Calculated properties

Within r2SCAN meta-GGA, HfTiNb6 (space group Cmmm) is found to have an electron spin polarisation at εF of 9 %.

Within r2SCAN meta-GGA, Rh₇IrPt₄ (space group P3̄m1, #164) is found to have an electron spin polarisation at εF of 2 %.